We ran r2SCAN on La₄FeSi₅O₁₈ (Pm) (remark: the magnetic order is undecided) and found that its net magnetic moment is 4.00 μB/formula unit.

We ran PBEsol+U on MnCdV₂O₇ (C2) (remark: not the ground state) and found that its magnetic moment per formula unit is 5.00 μB.

We ran r2SCAN on TiNbCuZnGa4 (P4/mmm) and found that its total spin moment is 0.00 μB per formula unit.

We ran r2SCAN on Zr₂OsIrSb₂ (P-4m2) and found that its net moment per formula unit is 0.00 μB.

When Li₄NiN₂ (Immm) is calculated with PBEsol+SOC (remark: not the ground state), the net magnetic moment is 1.85 μB per formula unit.

When Cs₂CuAuBr₆ (I4/mmm) is calculated with HSEsol, the net moment is 0.00 μB/formula unit.

We ran r2SCAN+U on Zn₂NiTa₂O₈ (C2/c) and found that its total spin moment is 2.00 μB/formula unit.

We ran r2SCAN+rVV10 on Lu₂SI₂ (R-3m) and found that its magnetic moment per formula unit is 0.00 μB.

When ScHf (P-6m2) is calculated with r2SCAN, the total magnetic moment is 0.00 μB/formula unit.

When Co₃Al₂O₈ (R-3m) is calculated with r2SCAN, the net magnetic moment is 1.00 μB/formula unit.

We ran r2SCAN on La3Fe2Pd2Ge4 (Immm) and found that its net moment is 0.00 μB/formula unit.

When NaLi₃Cl₄ (Pm-3m) is calculated with PBE, the total spin moment per formula unit is 0.00 μB.